DFT results

| Formula | Space group | System | Method | Remark | Result |
|---|---|---|---|---|---|
| YNb3S6 | P63/mcm | electrons | r2SCAN with spin–orbit coupling | The undoped crystal's own electrons and holes change the coefficient by 10 μV/K or more up to 10¹⁸ per cm³ at 600 K and up to 10¹⁹ at 900 K, and the second set's often at heavier doping and lower temperature too. Those values hang on the gap, and on giving electrons and holes the same relaxation time. r2SCAN usually makes a gap too narrow. HSE06 gives these bands a gap of 0.85 eV | largest ratio of power factor to scattering time at 300 K 8.7 ×10¹⁰ W/(m K² s) |
| zirconium disulfide (ZrS2) | R-3m, #166 | n-type carriers | HSE06 with spin–orbit coupling | - | largest ratio of power factor to scattering time at 300 K 16 ×10¹⁰ W/(m K² s); largest ratio of power factor to scattering time at 600 K 40 ×10¹⁰ W/(m K² s); largest ratio of power factor to scattering time at 900 K 74 ×10¹⁰ W/(m K² s) |
| α-tin monosulfide | Pnma, #62 | hole carriers | r2SCAN with spin–orbit coupling | The undoped crystal's own electrons and holes change the coefficient by 10 μV/K or more up to 10¹⁸ per cm³ at 600 K and up to 10¹⁹ at 900 K, and the second set's often at heavier doping and lower temperature too. Those values hang on the gap, and on giving electrons and holes the same relaxation time. r2SCAN usually makes a gap too narrow. HSE06 gives these bands a gap of 0.66 eV | largest ratio of power factor to scattering time at 600 K 18 ×10¹⁰ W/(m K² s); largest ratio of power factor to scattering time at 900 K 30 ×10¹⁰ W/(m K² s) |
| Au2TeS | Cm, #8 | hole carriers | HSE06 with spin–orbit coupling | - | largest ratio of power factor to scattering time at 300 K 9.4 ×10¹⁰ W/(m K² s); largest ratio of power factor to scattering time at 600 K 26 ×10¹⁰ W/(m K² s); largest ratio of power factor to scattering time at 900 K 40 ×10¹⁰ W/(m K² s) |
| calcium carbide-III | C2/m, #12 | n-type carriers | r2SCAN with spin–orbit coupling | - | largest ratio of power factor to scattering time at 300 K 7.9 ×10¹⁰ W/(m K² s); largest ratio of power factor to scattering time at 600 K 22 ×10¹⁰ W/(m K² s); largest ratio of power factor to scattering time at 900 K 39 ×10¹⁰ W/(m K² s) |
| Sr3CaSe4 | Cmmm | electrons | HSE06 with spin–orbit coupling | - | largest ratio of power factor to scattering time at 300 K 10 ×10¹⁰ W/(m K² s); largest ratio of power factor to scattering time at 600 K 28 ×10¹⁰ W/(m K² s); largest ratio of power factor to scattering time at 900 K 51 ×10¹⁰ W/(m K² s) |
| BaGe2P2 | P42mc, #105 | n-type carriers | r2SCAN with spin–orbit coupling | The undoped crystal's own electrons and holes change the coefficient by 10 μV/K or more up to 10¹⁸ per cm³ at 900 K, and the second set's often at heavier doping and lower temperature too. Those values hang on the gap, and on giving electrons and holes the same relaxation time. r2SCAN usually makes a gap too narrow. HSE06 gives these bands a gap of 1.25 eV | maximum S²σ/τ at 300 K for abs(S) ≥ 100 μV/K 13 ×10¹⁰ W/(m K² s) |
| TiRuRhGa | F-43m, #216 | n-type carriers | HSE06 with spin–orbit coupling | - | largest ratio of power factor to scattering time at 300 K 44 ×10¹⁰ W/(m K² s); largest ratio of power factor to scattering time at 600 K 79 ×10¹⁰ W/(m K² s); largest ratio of power factor to scattering time at 900 K 100 ×10¹⁰ W/(m K² s) |